Crystal  Symmetry  Theory  Result
CoPtSi₄  I4₁/amd  MACE-MPA-0 (machine-learned potential)  unit cell volume 349.7 Å³; number of formula units Z 4
MgZnHF₃  Cmcm  optB88-vdW  unit cell volume (24 atoms) 262.9 Å³; volume per atom 10.95 Å³
Ba₂Fe₂OS₂F₂  I4/mmm  PET-OMat-S (machine-learned potential)  unit-cell volume 342.2 Å³; number of atoms in the cell 18
TaCr₂C₂N  Amm2  r²SCAN  conventional cell volume (Z = 2) 110.1 Å³